First-principles data

Calculations on holes in α-lanthanum metaborate with HSE06+SOC yield a thermoelectric power at room temperature and a carrier density of 1e+18 cm⁻³ of 726 μV/K, a thermoelectric power at room temperature and a carrier density of 1e+19 cm⁻³ of 527 μV/K, a thermoelectric power at room temperature and a carrier density of 1e+20 cm⁻³ of 331 μV/K and a thermoelectric power at room temperature and a carrier density of 1e+21 cm⁻³ of 143 μV/K. With HSE06+SOC, we obtain for holes in BaMg(CO₃)₂ (barium magnesium carbonate) (space group R-3c, rhombohedral) a thermoelectric power at room temperature and a carrier density of 1e+18 cm⁻³ of 624 μV/K, a thermoelectric power at room temperature and a carrier density of 1e+19 cm⁻³ of 426 μV/K, a thermoelectric power at room temperature and a carrier density of 1e+20 cm⁻³ of 234 μV/K and a thermoelectric power at room temperature and a carrier density of 1e+21 cm⁻³ of 80 μV/K.